DFT results

With HSE06+SOC, we obtain for positive charge carriers (holes) in orthorhombic perovskite YInO3 a Seebeck coefficient at 600 K (doping 1e+18 per cm³) of 660 μV/K, a Seebeck coefficient at 600 K (doping 1e+19 per cm³) of 462 μV/K, a Seebeck coefficient at 600 K (doping 1e+20 per cm³) of 274 μV/K and a Seebeck coefficient at 600 K (doping 1e+21 per cm³) of 135 μV/K.

Calculations on positive charge carriers (holes) in tetragonal Ca5Si3 [I4/mcm] with r²SCAN+SOC (remark: The undoped crystal's own electrons and holes change the coefficient by 10 μV/K or more up to 10²¹ per cm³ at 300 K, up to 10²¹ at 600 K and up to 10²¹ at 900 K, and the second set's often at heavier doping and lower temperature too. Those values, of which some even have their sign reversed, hang on the overlap, and on giving electrons and holes the same relaxation time. r2SCAN can close a real gap. HSE06 gives these bands no gap) yield a Seebeck coefficient at 600 K (doping 1e+18 per cm³) of -18 μV/K, a Seebeck coefficient at 600 K (doping 1e+19 per cm³) of -17 μV/K, a Seebeck coefficient at 600 K (doping 1e+20 per cm³) of -10 μV/K and a Seebeck coefficient at 600 K (doping 1e+21 per cm³) of 46 μV/K.

Calculations on positive charge carriers (holes) in monoclinic SrZr2F10 [C2/c] with r²SCAN+SOC (remark: The holes are so heavy that they may hop rather than move in bands, which the calculation assumes) yield a Seebeck coefficient at 600 K (doping 1e+18 per cm³) of 822 μV/K, a Seebeck coefficient at 600 K (doping 1e+19 per cm³) of 623 μV/K, a Seebeck coefficient at 600 K (doping 1e+20 per cm³) of 425 μV/K and a Seebeck coefficient at 600 K (doping 1e+21 per cm³) of 226 μV/K.

With r²SCAN+SOC, we obtain for positive charge carriers (holes) in tetragonal Ga2TeSe2 [I4_1md] a Seebeck coefficient at 600 K (doping 1e+18 per cm³) of 579 μV/K, a Seebeck coefficient at 600 K (doping 1e+19 per cm³) of 384 μV/K, a Seebeck coefficient at 600 K (doping 1e+20 per cm³) of 214 μV/K and a Seebeck coefficient at 600 K (doping 1e+21 per cm³) of 110 μV/K.

With HSE06+SOC, we obtain for positive charge carriers (holes) in tetragonal Sr2YTaO6 [I4/m] a Seebeck coefficient at 600 K (doping 1e+18 per cm³) of 873 μV/K, a Seebeck coefficient at 600 K (doping 1e+19 per cm³) of 675 μV/K, a Seebeck coefficient at 600 K (doping 1e+20 per cm³) of 477 μV/K and a Seebeck coefficient at 600 K (doping 1e+21 per cm³) of 278 μV/K.

With HSE06+SOC, we obtain for positive charge carriers (holes) in orthorhombic Ba3Al2P4 [Pnma] a Seebeck coefficient at 600 K (doping 1e+18 per cm³) of 674 μV/K, a Seebeck coefficient at 600 K (doping 1e+19 per cm³) of 476 μV/K, a Seebeck coefficient at 600 K (doping 1e+20 per cm³) of 280 μV/K and a Seebeck coefficient at 600 K (doping 1e+21 per cm³) of 98 μV/K.

With HSE06+SOC, we obtain for electrons in BaCaZnSb2 [Cmc21] a Seebeck coefficient at 600 K (doping 1e+18 per cm³) of -298 μV/K, a Seebeck coefficient at 600 K (doping 1e+19 per cm³) of -265 μV/K and a Seebeck coefficient at 600 K (doping 1e+20 per cm³) of -104 μV/K.

With HSE06+SOC, we obtain for conduction electrons in orthorhombic BaZnZr2N4 [Cmcm] a Seebeck coefficient at 600 K (doping 1e+18 per cm³) of -506 μV/K, a Seebeck coefficient at 600 K (doping 1e+19 per cm³) of -311 μV/K and a Seebeck coefficient at 600 K (doping 1e+20 per cm³) of -136 μV/K.

With r²SCAN+SOC, we obtain for holes in BaSnSi3O9 [P-6c2] a Seebeck coefficient at 600 K (doping 1e+18 per cm³) of 761 μV/K, a Seebeck coefficient at 600 K (doping 1e+19 per cm³) of 562 μV/K, a Seebeck coefficient at 600 K (doping 1e+20 per cm³) of 364 μV/K and a Seebeck coefficient at 600 K (doping 1e+21 per cm³) of 167 μV/K.

With r²SCAN+SOC, we obtain for positive charge carriers (holes) in monoclinic K2CN2 [C2/m] a Seebeck coefficient at 600 K (doping 1e+18 per cm³) of 825 μV/K, a Seebeck coefficient at 600 K (doping 1e+19 per cm³) of 626 μV/K, a Seebeck coefficient at 600 K (doping 1e+20 per cm³) of 428 μV/K and a Seebeck coefficient at 600 K (doping 1e+21 per cm³) of 232 μV/K.

Calculations on conduction electrons in cubic Ca3AsCl3 [Pm-3m] with HSE06+SOC yield a Seebeck coefficient at 600 K (doping 1e+18 per cm³) of -619 μV/K, a Seebeck coefficient at 600 K (doping 1e+19 per cm³) of -421 μV/K, a Seebeck coefficient at 600 K (doping 1e+20 per cm³) of -230 μV/K and a Seebeck coefficient at 600 K (doping 1e+21 per cm³) of -82 μV/K.

With HSE06+SOC, we obtain for positive charge carriers (holes) in tetragonal CaLa2S2F4 [I4/mmm] a Seebeck coefficient at 600 K (doping 1e+18 per cm³) of 618 μV/K, a Seebeck coefficient at 600 K (doping 1e+19 per cm³) of 421 μV/K, a Seebeck coefficient at 600 K (doping 1e+20 per cm³) of 234 μV/K and a Seebeck coefficient at 600 K (doping 1e+21 per cm³) of 106 μV/K.

With r²SCAN+SOC, we obtain for positive charge carriers (holes) in orthorhombic MgTa2O6 [Pbcn] a Seebeck coefficient at 600 K (doping 1e+18 per cm³) of 826 μV/K, a Seebeck coefficient at 600 K (doping 1e+19 per cm³) of 627 μV/K, a Seebeck coefficient at 600 K (doping 1e+20 per cm³) of 430 μV/K and a Seebeck coefficient at 600 K (doping 1e+21 per cm³) of 237 μV/K.

With r²SCAN+SOC, we obtain for conduction electrons in monoclinic Tl2CS3 [C2/c] a Seebeck coefficient at 600 K (doping 1e+18 per cm³) of -674 μV/K, a Seebeck coefficient at 600 K (doping 1e+19 per cm³) of -476 μV/K, a Seebeck coefficient at 600 K (doping 1e+20 per cm³) of -282 μV/K and a Seebeck coefficient at 600 K (doping 1e+21 per cm³) of -110 μV/K.

With HSE06+SOC, we obtain for conduction electrons in orthorhombic Ba2PtH6 [Cmce] a Seebeck coefficient at 600 K (doping 1e+18 per cm³) of -637 μV/K, a Seebeck coefficient at 600 K (doping 1e+19 per cm³) of -439 μV/K, a Seebeck coefficient at 600 K (doping 1e+20 per cm³) of -249 μV/K and a Seebeck coefficient at 600 K (doping 1e+21 per cm³) of -102 μV/K.

With HSE06+SOC, we obtain for electrons in Sr2RhTaO6 [I4/m] a Seebeck coefficient at 600 K (doping 1e+18 per cm³) of -623 μV/K, a Seebeck coefficient at 600 K (doping 1e+19 per cm³) of -424 μV/K, a Seebeck coefficient at 600 K (doping 1e+20 per cm³) of -230 μV/K and a Seebeck coefficient at 600 K (doping 1e+21 per cm³) of -89 μV/K.